First-principles data

According to HSE06+SOC, n-type conduction in Cu3AuS2 (P1) has a thermoelectric power (TEP) at 600 K with doping of 1e+18 per cubic centimetre of -540 μV K⁻¹, a thermoelectric power (TEP) at 600 K with doping of 1e+19 per cubic centimetre of -345 μV K⁻¹, a thermoelectric power (TEP) at 600 K with doping of 1e+20 per cubic centimetre of -169 μV K⁻¹ and a thermoelectric power (TEP) at 600 K with doping of 1e+21 per cubic centimetre of -49 μV K⁻¹.
At the r2SCAN level, Sc6AuZn5 (Cmmm) shows a bulk modulus B of 87 GPa.
According to r2SCAN, NiIn2 (Fddd) has a D(E_F) of 0.36 per eV per atom.
According to r2SCAN, Hf2ON2 (P2/c) has a mean atoms-in-molecules (AIM) charge on Hf of 2.51 e, a mean atoms-in-molecules (AIM) charge on O of -1.42 e and a mean atoms-in-molecules (AIM) charge on N of -1.80 e.
According to r2SCAN, the Zn 2p level in Pd3Zn2Al (P-3m1) (reference: zinc, in space group 194) has a Fermi-referenced E_B of 1021.48 eV, a BE shift of -0.32 eV, an initial-state shift of -0.52 eV and a relaxation contribution to the binding energy shift of 0.20 eV.
At the HSE06+SOC level, holes in RhSbO4 (I41md) shows a thermoelectric power (TEP) at 600 K with doping of 1e+18 per cubic centimetre of 812 μV K⁻¹, a thermoelectric power (TEP) at 600 K with doping of 1e+19 per cubic centimetre of 614 μV K⁻¹, a thermoelectric power (TEP) at 600 K with doping of 1e+20 per cubic centimetre of 416 μV K⁻¹ and a thermoelectric power (TEP) at 600 K with doping of 1e+21 per cubic centimetre of 218 μV K⁻¹.
At the r2SCAN level, Bi2CuSbS5 (Cmc21) shows a heat of formation of -0.3 eV per atom.
According to r2SCAN+rVV10, La6IrP2S3 (C2/m) has an EFG V_zz (P) of 0.82 ×10²¹ V/m² and an asymmetry parameter η of the P EFG tensor of 0.63.
At the r2SCAN level, BaSrGaNbO6 (R-3m) (superlattice period 2 + 2) shows a heat of formation of -3.0 eV per atom.
According to r2SCAN+rVV10, Sr3Hg2Sb4 (C2/m) has a Drude plasma frequency of 1.23 eV, a root-mean-square Fermi velocity of 3.72 ×10⁵ m/s, a ρλ of 131 ×10⁻¹⁶ Ω m², an ω_p,min of 0.66 eV, a maximum plasma frequency of 1.54 eV and a product of bulk resistivity and mean free path (ρ_0λ) along the optimal axis of 89.5 ×10⁻¹⁶ Ω m².
According to MS-PBEl, NbRhCo4 (F-43m) (two-up, two-down spin sequence) has a calculated energy band gap of 0.0 eV.
At the r2SCAN level, MnAuAl (P63/mmc) shows a logarithmic volume derivative of the magnetic moment of 0.44 and a bulk modulus of elasticity of 117 GPa.
According to r2SCAN, Y3RuO7 (C2221) has a modulus of elasticity in shear of 83 GPa and a tensile modulus of 211 GPa.
According to r2SCAN, a neutral Ti vacancy in Ga2Ti7O6 (C2/m) (site 4i at 0.34 0 0.04, Ti-rich) has a defect formation enthalpy ΔH_f of 2.6 eV.
According to r2SCAN, Sr10Cu5WMo4O30 (C2/m) has a formation energy relative to the convex hull of 39 meV per atom, a crystal binding energy relative to isolated atoms of 5.48 eV per atom, a calculated density of 6.03 g/cm³ and a SOC-corrected formation energy of -2.417 eV per atom.
At the r2SCAN+rVV10 level, 189Os Mössbauer spectroscopy of OsOF4 (P21/c) shows an isomer shift δ at the Os site referred to the iridium-189 source of -0.48 mm/s.
According to r2SCAN+SOC, a tellurium-on-boron substitution in hexagonal HfB2 (substituted fraction x = 1/16) has an energy of substitution of 10.3 eV.
At the r2SCAN level, CaLa4Y3S8 (R-3m) shows a CIELAB lightness L* of 67, a CIELAB red-green coordinate a* of 12, a CIELAB b* of 25 and a chroma C* of 28.
According to r2SCAN+rVV10, glassy Si–B–H (9 at.% Si, 58 at.% B and 33 at.% H, density 1.526 g/cm³) (remark: a learned potential made the glass) has a tensile modulus of 66.695 GPa, an average coordination number of 5.721, a mean bond length of 1.841 angstrom, a formation energy per atom (E_form) of 0.075 eV per atom and a pressure of -1.521 GPa.
At the PET-MAD-S 1.6 (machine-learned potential) level, SrV2PdS8 (P-3) shows a C44 of 17.99 GPa, a Poisson's ratio (Hill) of 0.359, a v_L (polycrystal) of 4.099 km s⁻¹, a polycrystalline transverse sound velocity of 1.924 km s⁻¹ and a θ_D from elastic constants of 231.3 K.
At the r2SCAN level, AuScO2 (R-3m) (at 600 K) shows a median mean free path of heat-carrying phonons of 14 nm, a median velocity of the phonons responsible for heat conduction of 3.0 km s⁻¹ and a median heat-carrier lifetime of 4.6 ps.
At the r2SCAN level, Tb5Zn4Tl (P4/mmm) shows a bulk modulus B of 65 GPa.
According to r2SCAN, SrLa4Ag5 (P4/mmm) has a mean atoms-in-molecules (AIM) charge on Sr of 1.28 e, a mean atoms-in-molecules (AIM) charge on La of 1.33 e and a mean atoms-in-molecules (AIM) charge on Ag of -1.32 e.
According to r2SCAN+rVV10, K2SiP2 (Ibam) (at 300 K) has a median group velocity of heat-carrying phonons along the direction of highest thermal conductivity of 3.5 km s⁻¹ and a median relaxation time of heat-carrying phonons along the highest-κ direction of 3.2 ps.